Computed values

1. YPb3 (Pm-3m): r2SCAN+SOC cell volume V (Z = 1) 114.9 Å³
2. monoclinic IrSnTe₄ (P2/m): rev-vdW-DF2 volume of the conventional unit cell 172.5 Å³, number of formula units Z 1, volume per atom 28.75 Å³
3. orthorhombic CMo₂: RPBE cell volume 152.0 Å³, number of atoms in the cell 12
4. cubic Li₂PtSb (F4̄3m): HSEsol unit cell volume 242.9 Å³, number of atoms in the cell 16
5. tetragonal AlB₂Fe₅ (I4/mcm): r²SCAN unit cell volume (32 atoms) 326.1 Å³
6. Li3Bi3Te2O12 (Ia-3d): GGA-PBEsol unit cell volume 1987 Å³, number of formula units Z 8
7. monoclinic Ge₂RhZr₂ (C2/m): r²SCAN conventional cell volume (20 atoms) 354.6 Å³
8. Hf4NiAl (I422): r²SCAN unit cell volume 226.6 Å³, number of formula units Z 2
9. Cu2P (Fm-3m): PET-OMat-S (machine-learned potential) unit cell volume (Z = 4) 164.6 Å³, volume per atom 13.72 Å³
10. CsCu3SSe (P3m1): GGA-PBEsol cell volume 164.0 Å³, number of formula units Z 1, volume per atom 27.34 Å³
11. rhombohedral Fe₄GaO₈Zn (R3m): r2SCAN+U cell volume V (hexagonal axes, 42 atoms) 449.4 Å³
12. hexagonal Al₂Ba₂Fe₂H₁₃ (P6̄): r²SCAN cell volume (Z = 1) 196.7 Å³